{"compound": "BeZn3S3Se", "space_group": "R3m", "method": "RS-DDH", "calculated electronic band gap [eV]": 3.22}
{"compound": "Fe4Ni3", "space_group": "P6/mmm", "method": "DFT (r2SCAN)", "calculated electronic band gap [eV]": 0.00}
{"compound": "YAgS2", "space_group": "C2", "method": "vdW-DF-cx", "calculated electronic band gap [eV]": 1.13}
{"compound": "Sc4HfCu5", "space_group": "P4/mmm", "method": "DFT (r2SCAN)", "calculated electronic band gap [eV]": 0.00}
{"compound": "RhZn15Sn16Sb32", "space_group": "P-4", "method": "HSEsol", "calculated electronic band gap [eV]": 0.00}
{"compound": "Ca2Ag2SeTeF2", "space_group": "P4mm", "system": "lattice fixed to that of Sr2Ag2SeTeF2", "method": "optB88-vdW", "calculated electronic band gap [eV]": 0.67}
{"compound": "LiTlHgF4", "space_group": "P21/m", "method": "r²SCAN+rVV10", "calculated electronic band gap [eV]": 2.64}
{"compound": "Sc5AsS4", "space_group": "Immm", "method": "hybrid DFT (HSE06)", "calculated electronic band gap [eV]": 0.00}
{"compound": "HfTiNbZn", "space_group": "P4mm", "method": "DFT (r2SCAN)", "calculated electronic band gap [eV]": 0.00}
{"compound": "LiCa2AgBr6", "space_group": "R3", "method": "r²SCAN+D4", "calculated electronic band gap [eV]": 3.94}
{"compound": "YIn2GaBr6", "space_group": "R3", "method": "hybrid DFT (HSE06)", "calculated electronic band gap [eV]": 3.56}
{"compound": "Na2AgHgF8", "space_group": "P-1", "method": "DFT (r2SCAN)", "calculated electronic band gap [eV]": 0.95}
{"compound": "LiSr2ReN4", "space_group": "P21/m", "method": "GW (G0W0@r²SCAN)", "calculated electronic band gap [eV]": 3.35}
{"compound": "GaAl2F7", "space_group": "Pmc21", "method": "hybrid DFT (HSE06)", "calculated electronic band gap [eV]": 1.63}
{"compound": "AlSe2", "space_group": "P63/mmc", "method": "OFR2", "calculated electronic band gap [eV]": 0.00}
{"compound": "MgSc2O4", "space_group": "Fd-3m", "method": "hybrid DFT (HSE06)", "calculated electronic band gap [eV]": 5.75}
{"compound": "AgCuAl2S4", "space_group": "I-42m", "system": "under 10 GPa", "method": "hybrid DFT (HSE06)", "calculated electronic band gap [eV]": 3.05}
{"compound": "Mg6CrS8", "space_group": "Fm-3m", "method": "hybrid DFT (HSE06)", "calculated electronic band gap [eV]": 0.00}
{"compound": "UAm6O12", "space_group": "R-3", "method": "hybrid DFT (HSE06)", "calculated electronic band gap [eV]": 0.00}
{"compound": "Ga2TeS4", "space_group": "I4/m", "method": "HSE06+D3", "calculated electronic band gap [eV]": 2.62}
{"compound": "PrY3H6", "space_group": "P-3m1", "method": "r²SCANh", "remark": "4f levels left out", "calculated electronic band gap [eV]": 0.00}
{"compound": "zircon-type terbium vanadate", "method": "BLYP", "remark": "4f levels left out", "calculated electronic band gap [eV]": 2.85}
{"compound": "MgCd2Cl6", "space_group": "C2/m", "method": "r²SCAN+rVV10", "calculated electronic band gap [eV]": 4.41}
{"compound": "C12H14N4O6Zn", "space_group": "P-1", "method": "DD-r²SCANH", "calculated electronic band gap [eV]": 5.99}
{"compound": "P2Te4O13", "space_group": "P21/c", "method": "DD-r²SCANH with spin-orbit coupling", "calculated electronic band gap [eV]": 5.41}
{"compound": "Rb2TlCd2Br7", "space_group": "I4/mmm", "method": "hybrid DFT (HSE06)", "calculated electronic band gap [eV]": 2.75}
{"compound": "Ba2Ge2AsP3", "space_group": "C2", "system": "-1.6% [001] uniaxial strain", "method": "hybrid DFT (HSE06)", "calculated electronic band gap [eV]": 1.08}
{"compound": "CuAl5S8 thiospinel", "method": "DFT (r2SCAN)", "calculated electronic band gap [eV]": 1.78}
{"compound": "Rb4La3AcSe8", "space_group": "R-3m", "method": "r²SCAN+rVV10", "calculated electronic band gap [eV]": 2.62}
{"compound": "AgCuSe2", "space_group": "P21/c", "method": "r²SCANh", "calculated electronic band gap [eV]": 0.91}
{"compound": "Cd7Zn2(OH)Se2S6Cl", "space_group": "Cmc21", "method": "HSE06+D3", "calculated electronic band gap [eV]": 1.97}
{"compound": "NiZrO3", "space_group": "R-3", "method": "DSH", "calculated electronic band gap [eV]": 6.18}